Calculated properties

crystal	symmetry	method	result
film of cubic Ag(111) on orthorhombic LaBO3(100), coincidence cell 2	-	r²SCAN+rVV10	shortest interatomic distance across the interface 2.50 angstrom; interfacial dipole 1.03 eV
Cr3Pt	No. 223	r2SCAN	Cr-3d N(EF) per eV per Cr atom 0.61; Pt-5d N(EF) per eV per Pt atom 0.23
tetragonal barium tetrafluorostannate	-	HSE06+D3	calculated band gap 4.42 eV
MgPdTe	No. 216	r2SCAN	average Bader volume of Mg 6.5 Å³; average Bader volume of Pd 24.6 Å³; average Bader volume of Te 33.3 Å³